- GaAlO3 (R32), Cr on Ga's site, in the growth that favours it most: r2SCAN with HSE06 band edges (remark: further charges may be stable) formation energy ΔEf with the Fermi level at the center of the bandgap -0.03 eV
- triclinic Tb6NiBr10 (P-1): r2SCAN+rVV10 Pugh's ductility index (B/G) 1.58, speed of sound (longitudinal) 2.73 km s⁻¹, shear wave velocity 1.60 km s⁻¹, vm 1.77 km s⁻¹, Debye characteristic temperature 169 K, minimal lattice thermal conductivity (k_min) 0.34 W m-1 K-1